Calculated properties

- SrPdCd2 (Cmcm, No. 63): r²SCAN percent change of axes for 1 percent of volume (a) 0.20, percent change of axes for 1 percent of volume (b) 0.51, percent change of axes for 1 percent of volume (c) 0.29